Simulation summary

compound & symmetry & method & unit cell volume (4 atoms) [Å³] & volume per atom [Å³] \\
\hline
ordered AlAs0.5P0.5 & P4/mmm & PET-OMat-S (machine-learned potential) & 70.08 & 17.52 \\